Calculated properties

According to r²SCAN and HSE06, CuF$_{6}$Si (P-1) has an ε(0) of 5.3.